{"formula": "MgPt4Ag", "sg": "F-43m", "xc": "GGA-PBEsol", "unit cell volume (24 atoms) [Å³]": 404.2}